- trigonal Ga2 Mn2 Se5 (P$\bar{3}$m1, No. 164): r²SCAN+rVV10 (remark: not the ground state; without LO-TO splitting) highest optical phonon frequency at Γ 310 cm⁻¹
- triclinic C$_{13}$H$_{18}$N$_{2}$O$_{2}$S (P$\bar{1}$, No. 2): r²SCAN+rVV10 V$_{zz}$(S) 3.95 ×10²¹ V/m², (V$_{xx}$ − V$_{yy}$)/V$_{zz}$ at the S site 0.38, size of the S NMR quadrupolar coupling C$_{Q}$ 6.63 MHz, highest-frequency S NQR line 3.39 MHz
- tetragonal Ag2 Bi2 O2 S1 Se1 (P4mm, No. 99): DFT (r2SCAN) mass density 8.73 g/cm3
- Ti4RhPt3 (Pm): DFT (r2SCAN) elastic constant C$_{44}$ 85.3 GPa, elastic constant C$_{55}$ 57.1 GPa, elastic constant C$_{66}$ 76.8 GPa, elastic constant C$_{15}$ -0.4 GPa, elastic constant C$_{25}$ 3.0 GPa, elastic constant C$_{35}$ -0.8 GPa
- orthorhombic Ca2 Hf1 O4 (Pbam, No. 55), electron transport: r²SCAN + spin-orbit coupling thermopower at 300 K for a doping level of 1e+18 cm⁻³ -458 uV/K, thermopower at 300 K for a doping level of 1e+19 cm⁻³ -264 uV/K, thermopower at 300 K for a doping level of 1e+20 cm⁻³ -101 uV/K, thermopower at 300 K for a doping level of 1e+21 cm⁻³ -28 uV/K
- V2Co3Ni3 (Pmmm): DFT (r2SCAN) (remark: doubtful) density of states within about 0.2 eV of the Fermi energy 0.591 states/eV per atom, spin polarization near the Fermi level -88.45 %, maximum local spin moment 1.185 μ_B
- trigonal Gd1 In1 O4 Rb2 (P$\bar{3}$m1, No. 164): DFT (r2SCAN) hole effective mass in the ab plane 1.6 m0
- tetragonal Be1 Cu2 Si1 Te4 (I$\bar{4}$2m, No. 121): r²SCAN+rVV10 computed direct band gap 0.54 eV
- P6/mmm ThNi2(0001) on R-3m Sr3P2O8(0001): r²SCAN+rVV10 shortest nearest-neighbor distance across the interface 2.06 Å, interface dipole barrier 2.58 eV
- orthorhombic B6 V5 (Cmmm, No. 65): DFT (r2SCAN) atomic volume 8.6 Å^3/atom
- Sc4AsSe3 (Cmmm), +2% biaxial strain in the (001) plane: DFT (r2SCAN) frequency of the lowest Γ-point optical mode (negative values denote imaginary frequencies) 88.80 cm⁻¹
- V5Fe4P4 (I4/m): DFT (r2SCAN) d ln M/d ln V 1.53, bulk modulus under hydrostatic loading 190 GPa